{"formula": "orthorhombic Y2Ni2Zn", "sg": "Immm", "xc": "r²SCAN", "states at the Fermi level per eV per atom of its element (Y 4d)": 0.70, "states at the Fermi level per eV per atom of its element (Ni 3d)": 0.37, "states at the Fermi level per eV per atom of its element (Zn 3d)": 0.010}